r2SCAN meta-GGA gives KBeAs [P-6m2] (remark: without LO-TO splitting) a highest optical phonon frequency at Γ of 540 cm-1. r2SCAN meta-GGA predicts that SrHf15O31 [P1] has an elastic shear modulus of 86.7 GPa, a Young's modulus of elasticity of 227 GPa, a Poisson's ratio ν of 0.31, a mass density of 9.59 g/cm³, a K of 195 GPa and a universal anisotropy of 0.34. r2SCAN meta-GGA predicts that Pb7TeO13 [R3m] has a computed min. direct gap of 1.69 eV and a computed band gap with SOC of 1.46 eV. r2SCAN meta-GGA gives BaYAuSi3 [Fmmm] an ε″ (interband, 3 eV) of 14 and an ε″ (interband, 5 eV) of 8.6. GGA-PBEsol predicts that Hg2Pt [P4/mmm] has a mass density of 15.15 g/cm³ and a DOS at the Fermi level of 0.31 per eV per atom. In the lab, it shows a density of 15.6 g/cm³ (Hg2Pt type, tetragonal, calculated from lattice parameters). r2SCAN meta-GGA predicts that Pd6GeBi [P4/mmm] has a zz component of the Ge electric-field-gradient tensor in its principal axis system of -2.07 ×10²¹ V/m², a quadrupole asymmetry parameter for germanium of 0.00, a Ge quadrupolar coupling constant C_Q (absolute value) of 9.80 MHz, a max. NQR freq. (Ge) of 1.63 MHz, a zz component of the Bi electric-field-gradient tensor in its principal axis system of 13.6 ×10²¹ V/m² and a quadrupole asymmetry parameter for bismuth of 0.00. r2SCAN meta-GGA gives SrLaAl [Cmcm] an average Bader volume per Sr atom of 44.0 Å^3, an average Bader volume per La atom of 38.0 Å^3 and an average Bader volume per Al atom of 34.6 Å^3. r2SCAN+U predicts that VAlGa2O6 [C2/c] has an energy above the convex hull of 0.0 meV per atom and a mass density of 5.06 g/cm³.